* Sn3PbGe2Si2 (C2): HISS (remark: doubtful: it includes the strain energy of another functional's geometry) energy of mixing from Sn2GeSi and Pb2GeSi in the I212121 structure 1.338 meV/atom